Computed values

| Compound | Space group | Method | Energy above hull [meV/atom] | Cohesive energy [eV/atom] | States at Fermi level [per eV per atom] | Unenhanced Sommerfeld coefficient [mJ/(mol K²)] | Density [g/cm³] | Formation energy with spin-orbit coupling [eV/atom] |
|---|---|---|---|---|---|---|---|---|
| strontium platinum antimonide Sr2PtSb2 | C2/m | r2SCAN+rVV10 | 57 | 4.17 | 0.52 | 6.05 | 6.96 | -1.033 |